{"formula": "Ir2Si on 6H-SiC(000-1)", "xc": "r²SCAN with HSE06 band edges", "remark": "this method failed its lab check", "n-SBH [eV]": 1.16, "p-SBH [eV]": 1.75}
{"formula": "SnSe2/PdSe2 bilayer", "xc": "r²SCAN+rVV10", "interlayer binding energy [meV Å⁻²]": 13.9, "vdW gap width [Å]": 3.27, "interfacial dipole [eV]": 0.0662}